Simulation summary

PBEsol predicts that Ta2VSiC4 (P3m1) has a K0 of 213 GPa. PBEsol gives Hf2Nb7 (C2/m) a K0 of 160 GPa. r²SCAN gives Sr3Al3TaSi2O14 (P321) a K0 of 109 GPa. r²SCAN gives Cu2ZnSiSe3S (Cm) a K0 of 76 GPa. r²SCAN predicts that TiMoC2 (R-3m) has a K0 of 310 GPa. r²SCAN gives Ta2WCN2 (P3m1) a K0 of 369 GPa. r2SCAN+rVV10 gives Ti2InN (P63/mmc) a K0 of 157 GPa. PET-OMAD-S (machine-learned potential) gives In4NPAs2 (P-4m2) a K0 of 70 GPa. PBEsol predicts that Li2InO2F (P-3m1) has a K0 of 88 GPa. r²SCAN predicts that Sc4N3F2 (C2/m) has a K0 of 136 GPa. r²SCAN gives RbK2TcO4 (I-42m) a K0 of 34 GPa. PET-OMat-S (machine-learned potential) predicts that TaMoW6 (Cmmm) has a K0 of 276 GPa.